Computed values

Calculations on MgMnB₂O₅ in P1̄, #2 with r2SCAN yield a total magnetic moment of 0.00 μB/formula unit. Calculations on 2H delafossite CuInO₂ with r2SCAN+U+rVV10 yield a total magnetic moment of 0.00 μB per formula unit. Calculations on Ag₂TaXeF₁₁ in C2/c, #15 with HSE06+D3 yield a magnetic moment of 0.00 μB per formula unit. With r2SCAN, we obtain for Th₃Hg₂C in Pmmn, #59 a total magnetic moment of 0.00 μB per formula unit. Calculations on TiVF6 in P4/mcc with r2SCAN+rVV10 (remark: the magnetic order is undecided) yield a net magnetic moment of 3.00 μB per formula unit. Calculations on YMn₂In in R3m, #160 with r2SCAN (remark: doubtful: it relaxed to a cell whose proportions differ from the given one's by over 8%; another spin order may be lower) yield a net moment per formula unit of 7.30 μB. With r2SCAN, we obtain for Ga₂AlB₃ in P2₁/m, #11 a total magnetic moment of 0.00 μB per formula unit. With vdW-DF-cx, we obtain for In₂Sb₂Te₅ in P3̄m1, #164 a magnetic moment of 0.00 μB/formula unit. Calculations on Ir2Si3S3 in R-3 with r2SCAN+rVV10 yield a magnetic moment of 0.00 μB/formula unit. With r2SCAN+rVV10, we obtain for NaBiO₂ in Cc, #9 a magnetic moment of 0.00 μB/formula unit. Calculations on Ni₂TiO₄ in Fd3̄m, #227 with HSE06 (remark: the magnetic order is undecided) yield a total magnetic moment of 4.00 μB/formula unit. Calculations on GdYO₂S in P3m1, #156 with r2SCAN yield a magnetic moment of 0.00 μB/formula unit. Calculations on Ti₂Ru₃Sb₂ in R3m, #160 with r2SCAN yield a total moment μ_tot of 0.00 μB per formula unit. With vdW-DF-cx, we obtain for Sb(SeO₃)F₃ in R3̄m, #166 a net moment of 0.00 μB/formula unit. Calculations on FeWCl₇ in P1, #1 with rev-vdW-DF2 (remark: another spin order may be lower) yield a net moment per formula unit of 3.00 μB. With r2SCAN+rVV10, we obtain for Lu2OSe2 in P21/m a magnetic moment per formula unit of 0.00 μB. With r2SCAN, we obtain for Rb₂Be₃(CN₂)₄ in C222, #21 a net magnetic moment of 0.00 μB per formula unit. Calculations on rhombohedral perovskite LaAlO₃ with HSE06 yield a total magnetic moment of 0.00 μB per formula unit. Calculations on CoAl₂O₄ in Fd3̄m, #227 with LDA yield a magnetic moment of 0.00 μB/formula unit. Calculations on Heusler Ru₂TiSn in Fm3̄m, #225 with r2SCAN yield a total spin moment per formula unit of 0.00 μB. With r2SCANh, we obtain for Ag₃PdIn₂(SO₄)₆ in P1̄, #2 (remark: the magnetic order is undecided) a net moment of 1.00 μB/formula unit. Calculations on Gd₂Cu₆As₅ in I4/mmm, #139 with PBE+U (remark: another spin order may be lower) yield a total moment μ_tot of 14.26 μB per formula unit. With WC, we obtain for MnPt₄Ni₅ in P4/m, #83 (remark: another spin order may be lower) a total magnetic moment per formula unit of 7.73 μB. With r2SCAN, we obtain for LiInGa₂ in P4/mmm, #123 a total spin moment of 0.00 μB per formula unit.